orthorhombic intermetallic NbMo2 (space group #65) by DFT (PBEsol) => frequency of the lowest Γ-point optical mode (negative values denote imaginary frequencies) 141.5 cm-1, λ_ep 0.281, mean free path of electrons at 300 K 16.75 nm
Ca3NSb (space group Pm-3m), at 1.5 GPa by DFT (PBEsol) => frequency of the lowest Γ-point optical mode (negative values denote imaginary frequencies) 112.8 cm-1, isotropic average of the lattice thermal conductivity tensor at 300 K 7.072 W/m-K, isotropic average of the lattice thermal conductivity tensor at 300 K in the absence of isotopic disorder 7.212 W/m-K
Mo3WO12 (space group P1) by r2SCAN meta-GGA => frequency of the lowest Γ-point optical mode (negative values denote imaginary frequencies) 67.55 cm-1, average high-frequency dielectric constant 5.421, isotropically averaged refractive index n(λ → ∞) 2.328
monoclinic Ag2PbS2Se2Si (space group #5) by PET-MAD-S 1.6 (machine-learned potential) => frequency of the lowest Γ-point optical mode (negative values denote imaginary frequencies) 28.79 cm-1
rhombohedral AsCdISr (space group #166), +1% biaxial strain in the (0001) plane by HSE06+D3(BJ) => frequency of the lowest Γ-point optical mode (negative values denote imaginary frequencies) 31.81 cm-1
rhombohedral silver silicide (Ag3Si2) (space group #166) by DFT (PBEsol) => frequency of the lowest Γ-point optical mode (negative values denote imaginary frequencies) 53.64 cm-1
rutile vanadium dioxide (space group #136), +1.5% biaxial strain in the (110) plane by DFT (PBEsol) => frequency of the lowest Γ-point optical mode (negative values denote imaginary frequencies) -279.9 cm-1
orthorhombic intermetallic Sc3NiCu2 (space group #65), +3% biaxial strain in the (001) plane, other dimensions held by DFT (PBEsol) => frequency of the lowest Γ-point optical mode (negative values denote imaginary frequencies) 36.50 cm-1
orthorhombic intermetallic Mn2Fe4PtNi5 (space group #25) by PET-OMat-S (machine-learned potential) => frequency of the lowest Γ-point optical mode (negative values denote imaginary frequencies) 40.86 cm-1
BaSi2 (space group P4332), -0.75% biaxial strain in the (001) plane by DFT (PBEsol) => frequency of the lowest Γ-point optical mode (negative values denote imaginary frequencies) 56.98 cm-1
rock-salt ZrC (space group Fm-3m), +2% uniaxial strain along [111], other dimensions held by SG4 => frequency of the lowest Γ-point optical mode (negative values denote imaginary frequencies) 424.4 cm-1
rhombohedral rubidium dibromoiodide (RbIBr2) (space group #166), on the lattice of KIBr2 by DFT (PBEsol) => frequency of the lowest Γ-point optical mode (negative values denote imaginary frequencies) 59.43 cm-1, average high-frequency dielectric constant 3.060, isotropically averaged refractive index n(λ → ∞) 1.749, linear birefringence (e-ray index minus o-ray index) 0.645